Computed values

Zn12Sc in I4/mmm, paired Sc-on-Zn and Zn-on-Sc antisites, charge: 0 by DFT (r2SCAN) → close anti-site pair energy 2.79 eV
CdZn3S3Te in R3m by N12 → volume per atom 22.6 Å³/atom